DFT results

Calculations on orthorhombic HgCu2GeTe2Se2 (Fmm2) with DFT-HSE06 yield a theoretical band gap of 0.25 eV.
With r²SCAN with HSE06 band edges, we obtain for N vacancy in BaSi6ON8 (Imm2) (site 4c at 0.23 0 0.44) (remark: further charges may be stable) a zero phonon line (hole capture at charge 0) of 3.71 eV, a relaxation energy (hole capture at charge 0) of 1.09 eV, a mean phonon energy (hole capture at charge 0) of 69 meV, a lower bound on the Huang Rhys factor (hole capture at charge 0) of 15.7, a classical barrier to nonradiative capture (hole capture at charge 0) of 1.58 eV and an emission peak if radiative (hole capture at charge 0) of 2.62 eV.
With r²SCAN+rVV10, we obtain for hexagonal MoNb3Se8 (P6_3/mmc) a density of 6.48 g/cm³, an energy above competing phases of 16 meV/atom, a cohesive energy of 4.92 eV/atom and a states at Fermi level of 0.53 per eV per atom.
With DFT-r2SCAN, we obtain for half-Heusler CuMgSb(110) (F-43m) (top layer CuMgSb, then CuMgSb) a work function of 3.92 eV.
Calculations on YSc5Al3 (P63/mcm) with DFT-r2SCAN yield a magnetisation of 0.12 T and a spin polarisation at Fermi level of 44 %.
With r²SCAN+rVV10, we obtain for monoclinic Cs5Br2Cl3 (C2/m) a volume of 43.8 Å³ per atom.
Calculations on Rb2PtSe2 (Immm) (at 600 K) with r²SCAN+rVV10 yield a median speed (heat carriers along the best direction) of 1.9 km/s and a median lifetime (heat carriers along the best direction) of 3.4 ps.
With r²SCAN+rVV10, we obtain for monoclinic Y4SiPTe2 (P2/m) an electrons per atom (filled shells, Y 4d) of 2.0, an electrons per atom (filled shells, Si 3p) of 3.3, a band centre from the Fermi level (filled shells, Si 3p) of -1.84 eV, an electrons per atom (filled shells, P 3p) of 4.0, a band centre from the Fermi level (filled shells, P 3p) of -3.18 eV and an electrons per atom (filled shells, Te 5s) of 1.6.
Calculations on silicon magnesium oxynitride glass (Si0.92Mg0.08O1.78N0.094) with r²SCAN+rVV10 (remark: a learned potential made the glass) yield a density of 2.321 g/cm³, a Young's modulus of 72.3 GPa, a mean coordination of the cations of 4.02, a mean bond length of 1.664 Å and a formation energy of -2.84 eV/atom.
Calculations on trigonal Ga2CuRbCl8 (P-3) with r²SCAN+rVV10 shifted to the HSE06 gap yield an onset of direct absorption at 1 per μm of 4.11 eV, a theoretical onset above band gap of 0.48 eV, an onset of direct absorption at 10 per μm of 4.50 eV, a direct absorption at 589 nm of 0.00 per μm and an efficiency of an ideal solar cell 0.5 μm thick by direct absorption of 0.1 %.
With DFT-HSE06, we obtain for trigonal ScCoAgF6 (P-31c) a sizes of the largest moments within atomic spheres (Co) of 2.66 μB.
With DFT-r2SCAN, we obtain for monoclinic ditellurium pentoxide (P2_1) a highest polar longitudinal frequency of 827 cm-1.
With r²SCAN+rVV10 shifted to the HSE06 gap, we obtain for rhombohedral trimethylamine borane (R3m) a refractive index at 589 nm (across c) of 1.56 and a refractive index at 589 nm (along c) of 1.55.
Calculations on orthorhombic Sn3Mg5Sr (Cmcm) with DFT-HSE06 yield a theoretical band gap with spin-orbit coupling of 0.00 eV.
With DFT-r2SCAN, we obtain for orthorhombic GaScS3 (Pnma) a r2SCAN gap without the coupling of 2.29 eV.
Calculations on rhombohedral In2MgSe2I2 (R-3m) with r²SCAN+rVV10 yield a bulk modulus of 23 GPa.